DFT results

Formula & Functional & Remark & Result & lab value \\
\hline
MgO(100) (Fm$\bar{3}$m) on top of SiC(100) (F$\bar{4}$3m), lattice match 2 & r²SCAN+rVV10 with HSE06 band edges & - & valence offset (film less substrate) -3.48 eV; conduction offset (film less substrate) 0.990 eV & the interface of MgO with SiC (4H): valence band offset = 3.65 eV (in size, 8 degree miscut substrate, photoemission), conduction band offset = 0.92 eV (in size, 8 degree miscut substrate, photoemission) \\
HfO$_{2}$(001) (P4$_{2}$/nmc) on top of CaS(100) (Fm$\bar{3}$m) & r²SCAN+rVV10 with HSE06 band edges & - & valence offset (film less substrate) -2.99 eV; conduction offset (film less substrate) -0.0817 eV & - \\
La$_{2}$O$_{2}$Se(0001) (P$\bar{3}$m1) on top of WS$_{2}$(0001) (P6$_{3}$/mmc) & r²SCAN+rVV10 with HSE06 band edges & - & valence offset (film less substrate) 0.490 eV; conduction offset (film less substrate) 2.25 eV & - \\
Pnma Sb2S3(100) on Pna21 ZnGeN2(010) & r²SCAN+rVV10 with HSE06 band edges & - & valence offset (film less substrate) 1.05 eV; conduction offset (film less substrate) -0.43 eV & - \\
Sr$_{2}$B$_{2}$O$_{5}$(101) (P2$_{1}$/c) on top of Al$_{2}$O$_{3}$(01$\bar{1}$2) (R$\bar{3}$c) & r²SCAN+rVV10 with HSE06 band edges & - & valence offset (film less substrate) 0.0235 eV; conduction offset (film less substrate) -2.00 eV & - \\
SiGe(110) (F$\bar{4}$3m) on top of ZnSnP$_{2}$(110) (I$\bar{4}$2d) & r²SCAN+rVV10 with dielectric-dependent hybrid r²SCAN band edges & not checked against measurements & valence offset (film less substrate) 0.58 eV & - \\
BeO(10$\bar{1}$0) (P6$_{3}$mc) on top of SrSe(100) (Fm$\bar{3}$m) & r²SCAN+rVV10 with HSE06 band edges & - & valence offset (film less substrate) -2.67 eV; conduction offset (film less substrate) 3.98 eV & - \\
Sc$_{2}$Se$_{3}$(001) (Fddd) on top of Y$_{2}$O$_{3}$(110) (Ia$\bar{3}$) & r²SCAN+rVV10 with HSE06 band edges & - & valence offset (film less substrate) 2.43 eV; conduction offset (film less substrate) -2.00 eV & - \\
AlInP$_{2}$(112) (P$\bar{4}$m2) [zincblende (110)] on top of Ge(110) (Fd$\bar{3}$m), lattice match 2 & r²SCAN+rVV10 with HSE06 band edges & not checked against measurements & valence offset (film less substrate) -1.29 eV; conduction offset (film less substrate) 0.22 eV & - \\
Cu$_{2}$ZnSnSe$_{4}$(001) (I$\bar{4}$) on top of BaSnO$_{3}$(100) (Pm$\bar{3}$m), lattice match 2 & r²SCAN+rVV10 with HSE06 band edges & - & valence offset (film less substrate) 2.11 eV; conduction offset (film less substrate) 0.294 eV & - \\
CaMnO$_{3}$(010) (Pnma) on top of GeAsSe(001) (Pnna) & r²SCAN+rVV10 with HSE06 band edges & - & valence offset (film less substrate) -0.820 eV; conduction offset (film less substrate) -1.19 eV & - \\
KCl(100) (Fm$\bar{3}$m) on top of Cs$_{2}$S(001) (Pnma) & r²SCAN+rVV10 with HSE06 band edges & - & valence offset (film less substrate) -3.27 eV; conduction offset (film less substrate) 0.103 eV & - \\
NaBr(110) (Fm$\bar{3}$m) on top of CdS(11$\bar{2}$0) (P6$_{3}$mc), lattice match 2 & r²SCAN+rVV10 with HSE06 band edges & - & valence offset (film less substrate) -1.17 eV; conduction offset (film less substrate) 1.98 eV & - \\
LaSF(001) (P4/nmm) on top of BaSnO$_{3}$(100) (Pm$\bar{3}$m) & r²SCAN+rVV10 with HSE06 band edges & - & valence offset (film less substrate) 0.81 eV; conduction offset (film less substrate) 0.58 eV & - \\
Ca$_{3}$WO$_{6}$(001) (P2$_{1}$/c) on top of SrTiO$_{3}$(110) (Pm$\bar{3}$m), lattice match 2 & r²SCAN+rVV10 with HSE06 band edges & - & valence offset (film less substrate) -1.20 eV; conduction offset (film less substrate) 0.0832 eV & - \\
LaRhO$_{3}$(001) (Pnma) on top of Ag$_{2}$SO$_{4}$(011) (Fddd) & r²SCAN+rVV10 with HSE06 band edges & - & valence offset (film less substrate) 1.82 eV; conduction offset (film less substrate) 0.80 eV & - \\
LiRhO$_{2}$(0001) (R$\bar{3}$m) on top of Si$_{3}$Ge(210) (P$\bar{4}$m2) [diamond structure (310)] & r²SCAN+rVV10 with HSE06 band edges & - & valence offset (film less substrate) -1.64 eV; conduction offset (film less substrate) 0.92 eV & - \\
ZrSiO$_{4}$(100) (I4$_{1}$/amd) on top of MoSe$_{2}$(0001) (P6$_{3}$/mmc) & r²SCAN+rVV10 with HSE06 band edges & - & valence offset (film less substrate) -3.55 eV; conduction offset (film less substrate) 1.54 eV & - \\
Aea2 Si2CN4(100) on R-3m LiCoO2(0001) & r²SCAN+rVV10 with HSE06 band edges & - & valence offset (film less substrate) 0.130 eV; conduction offset (film less substrate) 1.65 eV & - \\
BaGeF$_{6}$(11$\bar{2}$0) (R$\bar{3}$m) on top of Sc$_{2}$Si$_{2}$O$_{7}$(010) (C2/m) & r²SCAN+rVV10 with HSE06 band edges & - & valence offset (film less substrate) -3.03 eV; conduction offset (film less substrate) -0.86 eV & - \\
K$_{2}$S(111) (Fm$\bar{3}$m) on top of Na$_{2}$Te(111) (Fm$\bar{3}$m) & r²SCAN+rVV10 with HSE06 band edges & - & valence offset (film less substrate) -0.0712 eV; conduction offset (film less substrate) 0.564 eV & - \\
BAs(111)A (F$\bar{4}$3m) on top of Pr$_{2}$O$_{2}$S(0001) (P$\bar{3}$m1), lattice match 2 & r²SCAN+rVV10 with HSE06 band edges & 4f levels left out & valence offset (film less substrate) 1.93 eV; conduction offset (film less substrate) -0.190 eV & - \\
Fm-3m SrCl2(111) on P-3m1 MgCl2(0001) & r²SCAN+rVV10 with HSE06 band edges & - & valence offset (film less substrate) 0.681 eV; conduction offset (film less substrate) 0.327 eV & - \\
Im-3 IrP3(110) on I-42d CuInS2(110) & r²SCAN+rVV10 with HSE06 band edges & - & valence offset (film less substrate) 1.17 eV; conduction offset (film less substrate) 0.68 eV & - \\